Calculated properties

At the optPBE-vdW level, ZnRhZr2 in Fm-3m shows a cell volume V (16 atoms) of 295.3 Å³.